{"compound": "Pb2Sn2TeSSe2", "space_group": "Cm", "system": "1 + 1 superlattice", "method": "r²SCAN+rVV10", "average bond length from S to its 3 closest atoms [Å]": 2.764, "average bond length from Te to its 3 closest atoms [Å]": 3.010}